{"formula": "Al4La3Si2", "sg": "No. 12", "xc": "r²SCAN", "resistivity times mean free path along worst axis [×10⁻¹⁶ Ω m²]": 39.7}
{"formula": "Cd2HgS3", "sg": "No. 9", "xc": "r²SCAN and r²SCAN+rVV10", "remark": "signs depend on the cell's orientation", "Pockels coefficient (r33) [pm/V]": 8.17, "Pockels coefficient (r21) [pm/V]": 5.49, "Pockels coefficient (r62) [pm/V]": 5.09, "Pockels coefficient (r11) [pm/V]": -4.81, "Pockels coefficient (r23) [pm/V]": -4.23, "Pockels coefficient (r51) [pm/V]": -3.69}
{"formula": "SrYAgSeS2", "sg": "Cmcm", "xc": "r²SCAN + SOC", "undoped conductivity over relaxation time (900 K) [×10¹⁸ per Ω m s]": 4.7e-05}
{"formula": "La2RbCsO4", "sg": "No. 187", "case": "(0001) biaxial strain, ε = +1.5%", "xc": "GGA-PBEsol", "lowest optical phonon at the zone centre (negative if imaginary) [cm⁻¹]": 33.70, "mean electronic relative permittivity": 4.049, "long-wavelength refractive index (mean over directions)": 2.012, "birefringence (extraordinary less ordinary index)": -0.131}